DFT results

Task: estimate the r²SCAN result for rhombohedral K4CdSb2 (space group R-3m).
Answer: cell volume (hexagonal axes, Z = 3) 945.1 Å³

Task: estimate the r²SCAN result for orthorhombic Ta3Nb2Bi (space group Cmmm).
Answer: unit-cell volume (12 atoms) 227.6 Å³

Task: estimate the r²SCAN result for tetragonal Fe2Ni9As (space group P4/mmm).
Answer: cell volume V 132.0 Å³, number of atoms in the cell 12 and volume per atom 11.00 Å³

Q: What does r²SCAN give for cubic Pt3Sb2S2 (space group I2_13)?
A: The volume of the conventional unit cell (Z = 4) is 576.0 Å³ and the volume per atom is 20.57 Å³.

Q: What does SevenNet-0 (machine-learned potential) give for orthorhombic LaY2IrO7 (space group Cmcm)?
A: The unit cell volume (Z = 4) is 600.5 Å³.

Q: What does HSE give for monoclinic Cu2HgSiSeSTe2 (space group Cm)?
A: The cell volume V (16 atoms) is 396.6 Å³.

Task: estimate the HSE result for Li3AgI4 (space group Amm2).
Answer: unit cell volume (16 atoms) 539.0 Å³ and volume per atom 33.69 Å³

Q: What does PET-OMAD-S (machine-learned potential) give for Zn6S3Te2Se (space group P31m)?
A: The unit cell volume is 270.4 Å³, the number of atoms in the cell is 12 and the volume per atom is 22.53 Å³.

Task: estimate the rev-vdW-DF2 result for rock-salt PbSe (space group Fm-3m).
Answer: volume of the unit cell (Z = 4) 234.3 Å³

Task: estimate the rSCAN result for hexagonal La2S2HF (space group P-6m2).
Answer: volume of the unit cell (Z = 1) 113.0 Å³

Task: estimate the GGA-PBEsol result for Zr3AlC2 MAX phase (space group P63/mmc).
Answer: unit cell volume 187.6 Å³ and number of atoms in the cell 12

Q: What does r²SCAN give for CaLaNi4In2 (space group Pmm2)?
A: The unit cell volume (8 atoms) is 149.3 Å³ and the volume per atom is 18.66 Å³.

Q: What does r²SCAN give for trigonal SnZn5Te6 (space group P3m1)?
A: The cell volume (Z = 1) is 369.9 Å³.

Task: estimate the PET-OMat-S (machine-learned potential) result for monoclinic antimony(III) selenide (space group P2_1/m).
Answer: unit cell volume 306.9 Å³ and number of formula units Z 2

Task: estimate the PBE+D3 result for Al3BSb2As2 (space group Pmm2).
Answer: cell volume 189.7 Å³ and number of formula units Z 1

Q: What does r2SCAN+U give for monoclinic Ba2Co(PO4)2 (space group P2_1/c)?
A: The unit cell volume is 764.9 Å³ and the number of formula units Z is 4.

Task: estimate the r²SCAN result for orthorhombic HoNiAl2 (space group Cmcm).
Answer: cell volume V 278.1 Å³ and number of formula units Z 4

Q: What does GGA-PBE give for hexagonal LaIr3GeSi (space group P-6m2)?
A: The cell volume is 105.5 Å³ and the number of atoms in the cell is 6.

Task: estimate the r2SCAN+D3(BJ) result for trigonal AlInSi2S6 (space group P312).
Answer: unit cell volume 205.7 Å³, number of formula units Z 1 and volume per atom 20.57 Å³

Task: estimate the r²SCAN result for elpasolite Rb2NaYF6 (space group Fm-3m).
Answer: conventional cell volume (40 atoms) 688.4 Å³

Q: What does r2SCAN+rVV10 give for triclinic Cu2Sn2O5 (space group P1)?
A: The cell volume is 859.0 Å³ and the number of atoms in the cell is 72.

Task: estimate the PW91 result for cubic perovskite caesium germanium chloride.
Answer: volume of the unit cell (Z = 1) 152.4 Å³

Q: What does r2SCAN+rVV10 give for orthorhombic W2Au3P5 (space group Pmn2_1)?
A: The volume of the conventional unit cell (Z = 4) is 630.4 Å³.

Task: estimate the r²SCAN result for triclinic La11AgNb4O28 (space group P1).
Answer: volume of the unit cell (Z = 1) 653.4 Å³ and volume per atom 14.85 Å³